Calculated properties

With r²SCAN+D3(BJ)-ATM, we obtain for RbAlSbH in P3m1 a volume of the unit cell of 105.3 Å³ and a number of formula units Z of 1.
Calculations on GaNbO4 in I-4 with PET-OMat-S (machine-learned potential) yield a volume of the unit cell (Z = 2) of 310.4 Å³ and a volume per atom of 25.86 Å³.
With DFT (PBEsol), we obtain for MgZn3SeTe3 in Cm a volume of the unit cell of 442.6 Å³, a number of formula units Z of 2 and a volume per atom of 27.66 Å³.
Calculations on CV2 in P-3m1 with rVV10 yield a volume of the unit cell of 33.09 Å³ and a number of formula units Z of 1.
Calculations on ScCu3Al2O6 in C2/m with r2SCAN meta-GGA yield a volume of the unit cell (24 atoms) of 258.7 Å³.
With r2SCAN meta-GGA, we obtain for Ti2AlGe3 in Amm2 a volume of the unit cell (12 atoms) of 190.0 Å³.
With DFT (PBEsol), we obtain for MnFe5 in Amm2 a volume of the unit cell of 118.7 Å³, a number of formula units Z of 2 and a volume per atom of 9.889 Å³.
With DFT (PBEsol), we obtain for Ti3Au in I4/mmm a volume of the unit cell of 129.9 Å³, a number of formula units Z of 2 and a volume per atom of 16.24 Å³.